Computed values

Formula  Symmetry  Theory  Result
orthorhombic Mg6Ir11B5  Pmm2, #25  r²SCAN  unit cell volume (Z = 1) 285.3 Å³
Sc4BBrCl4  C2/m  PET-OMAD-S (machine-learned potential)  unit cell volume 411.8 Å³; number of formula units Z 2
trigonal Ca3La2Ni7  P-3m1, #164  r²SCAN+rVV10  unit cell volume (Z = 1) 267.8 Å³; volume per atom 22.32 Å³
trigonal NaLiHfF6  P312, #149  PET-OMat-S (machine-learned potential)  unit cell volume 115.7 Å³; number of atoms in the cell 9
monoclinic ZrWSe4  Cm, #8  r²SCAN+D3(BJ)  unit cell volume (12 atoms) 270.6 Å³
orthorhombic YCuS2  Pnma, #62  PET-OMAD-S (machine-learned potential)  unit cell volume (16 atoms) 319.7 Å³
C5H9Br4Hg2NO2  P1  r²SCAN+D3(BJ)  unit cell volume 669.2 Å³; number of atoms in the cell 46
monoclinic Ca5Rh2  C2/c, #15  r²SCAN  unit cell volume (28 atoms) 785.4 Å³
tetragonal YSc4N5  I4/m, #87  PET-MAD-S 1.6 (machine-learned potential)  unit cell volume (20 atoms) 239.8 Å³; volume per atom 11.99 Å³
Mg3Hg3Se4Te2  P3m1  r²SCAN  unit cell volume (Z = 1) 360.7 Å³
ZnAl2S4  Fd-3m  PET-OMat-S (machine-learned potential)  unit cell volume (56 atoms) 1026 Å³
tetragonal ordered Mg0.5Cd0.5S0.75Se0.25  P4/mmm, #123  GGA-PBEsol  unit cell volume 155.3 Å³; number of atoms in the cell 8
antifluorite Na2S  Fm-3m, #225  PET-OMat (a learned potential that was trained on PBE), at its own relaxed structure and not DFT's  unit cell volume 283.1 Å³; number of atoms in the cell 12
tetragonal Ca2In3As3  P4mm, #99  r²SCAN  unit cell volume 194.5 Å³; number of atoms in the cell 8
orthorhombic Mg14HfZn  Amm2, #38  r²SCAN  unit cell volume (Z = 2) 693.1 Å³; volume per atom 21.66 Å³
tetragonal SrSc4Pt5  P4/mmm, #123  r²SCAN  unit cell volume 189.4 Å³; number of atoms in the cell 10